DFT results

1. Sc3Pd2 [P4/mbm]: DFT (r2SCAN) incompressibility 100 GPa
2. YGaSi [P3m1]: DFT (r2SCAN) incompressibility 77 GPa
3. MgPtSbO₆ [P-31c]: DFT (r2SCAN) incompressibility 136 GPa
4. half-Heusler ScNiSb: PET-OMAD-S (machine-learned potential) incompressibility 108 GPa
5. FeSi-type osmium monosilicide: r2SCAN+rVV10 incompressibility 231 GPa
6. C₁₀H₁₆N₂S₄ [P-1]: r2SCAN+rVV10 incompressibility 11 GPa
7. SrZn₂O₃ [Immm]: rigid-ion Morse (force field) incompressibility 125 GPa
8. GaAlO3 [R32]: DFT (r2SCAN) incompressibility 246 GPa
9. Y₂CuZn [Fm-3m]: DFT (r2SCAN) incompressibility 69 GPa
10. Ba₂Zn₃In₅ [Ibam]: DFT (r2SCAN) incompressibility 45 GPa
11. RbBS2 [R-3c]: DFT (r2SCAN) incompressibility 16 GPa
12. Cu2BeSnTe4 [I-4]: r2SCAN+rVV10 incompressibility 57 GPa